{"formula": "C2ClNO", "sg": "P-1, no. 2", "xc": "HSE06+D3", "cell volume (10 atoms) [Å³]": 186.9, "volume per atom [Å³]": 18.69}
{"formula": "WNbS3Se", "sg": "C2/m, no. 12", "xc": "PBE+D3(BJ)", "volume of the unit cell (Z = 4) [Å³]": 448.0}
{"formula": "BiLiCs2Cl6", "sg": "Fm-3m, no. 225", "xc": "r2SCAN+SOC", "volume of the conventional unit cell (40 atoms) [Å³]": 1195}
{"formula": "antifluorite magnesium germanide", "sg": "Fm-3m, no. 225", "xc": "PET-OMat-S (machine-learned potential)", "unit-cell volume (Z = 4) [Å³]": 263.5}
{"formula": "W3NbS7Se", "sg": "Pm, no. 6", "xc": "GFN1-xTB (tight binding)", "unit cell volume (12 atoms) [Å³]": 204.3, "volume per atom [Å³]": 17.03}
{"formula": "SiGe", "sg": "Pmm2", "xc": "PBEsol", "unit cell volume [Å³]": 257.4, "number of atoms in the cell": 12, "volume per atom [Å³]": 21.45}
{"formula": "FeLiRb2F6", "sg": "P-3m1, no. 164", "xc": "r2SCAN+U", "cell volume V (10 atoms) [Å³]": 152.7}
{"formula": "RuLa", "sg": "P63/mmc, no. 194", "xc": "PET-MAD-S 1.6 (machine-learned potential)", "unit cell volume (4 atoms) [Å³]": 101.0}
{"formula": "SnMgNa2SSe3", "sg": "Cm, no. 8", "xc": "PBEsol", "cell volume V [Å³]": 457.4, "number of atoms in the cell": 16}
{"formula": "PtB", "sg": "C2/m", "xc": "PBEsol", "cell volume V [Å³]": 91.35, "number of formula units Z": 4}
{"formula": "Hg6TeS2Se3", "sg": "C2, no. 5", "xc": "Stillinger-Weber (force field)", "unit cell volume (24 atoms) [Å³]": 670.1}
{"formula": "mercuric oxide", "sg": "P63mc, no. 186", "xc": "MACE-MPA-0 (machine-learned potential)", "cell volume [Å³]": 74.63, "number of formula units Z": 2}